orthorhombic scandium molybdate, Sc(Mo), crystallographic site 8d, x/a = 0.14, y/b = 0.4, z/c = 0.38; r²SCAN with HSE06 band edges; number of unpaired spins in charge state +2 1; number of unpaired spins in charge state 0 1; number of unpaired spins in charge state -1 0.00; number of unpaired spins in charge state -2 1; number of unpaired spins in charge state -3 0.00
monoclinic AgAsO4 (No. 15); DFT (r2SCAN); atomic volume 15.0 A^3/atom
copper tungsten sulfide/gallium germanium telluride vdW heterojunction; r²SCAN+rVV10; binding energy per unit area 12.64 meV/Å²; interlayer separation 3.452 Å; dipole-induced potential step at the interface 0.108 eV
ZrFe2Cu (P-4m2); DFT (r2SCAN); crystallographic density Dx 7.82 g/cm^3; signed distance to the hull of all other phases (positive above) 26 meV per atom; energy of cohesion 4.87 eV/atom; D(EF) 0.55 per eV per atom
cubic NaSrAlH6 (No. 216), shear strain of +3% between the [001] and [110] directions; r²SCANh; theoretical minimum direct energy gap 3.803 eV; E_strained − E_unstrained 0.841 meV per atom; stress in shear 0.802 GPa
cubic ScPtAuIn (No. 216), Mössbauer signal from 197Au nuclei; DFT (r2SCAN); electric quadrupole splitting at the gold nucleus 0.00 mm/s
triclinic RbKFeBr4 (No. 2); r²SCAN+U+rVV10; energy above the ground-state hull 21 meV per atom; crystallographic density Dx 3.51 g/cm^3
Na3LiMn2O6 (C2/m); r²SCAN+U; modulus of the manganese nuclear quadrupole coupling e²Qq/h 8.85 MHz; highest-frequency Mn NQR line 2.65 MHz
tetragonal ZrPd6Pt2 (No. 136); DFT (r2SCAN); DOS at EF 0.97 per eV per atom
Bi4Te3(10-14) (R-3m) on top of germanium selenide (100) (Pnma); r²SCAN+rVV10; work of separation per unit area 0.329 J/m^2; shortest nearest-neighbour distance across the interface 3.07 Å; interfacial dipole shift -0.165 eV
monoclinic C14H10Cu2N6O (No. 7); r²SCAN+rVV10 shifted to the HSE06 gap; nb(589 nm) 1.83; refractive index n for 589 nm light polarised nearly normal to the b–c plane 2.07; 589 nm refractive index for polarization 8° off the c-axis 2.52
orthorhombic ordered ZnSn0.5Si0.5As2 (No. 40); DFT (r2SCAN); E_form -0.21 eV/atom
MgIrPdAl (F-43m); DFT (r2SCAN) (remark: metallic, and in good metals electrons carry most of the heat); K/G 3.11; longitudinal wave velocity 4.89 km s⁻¹; transverse sound velocity 2.32 km s⁻¹; average sound velocity 2.61 km s⁻¹; ΘD 320 K; minimum lattice thermal conductivity 0.90 W/mK
tin(100) deposited on Ta-ended ditantalum nitride (0001) (ε-Fe2N type); r²SCAN+rVV10; interface separation energy 3.43 J/m^2; θc 0 °; interface spacing 2.28 Å
tetragonal Ag2Mg2O3 (No. 141); r²SCAN+rVV10; atomic volume 13.9 A^3/atom
cubic ordered BaZr0.5Ti0.5O3 (No. 225), Vac(Ti); r²SCAN with HSE06 band edges (remark: further charges may be stable); number of unpaired spins in charge state +1 1; number of unpaired spins in charge state 0 0.00; number of unpaired spins in charge state -4 0.00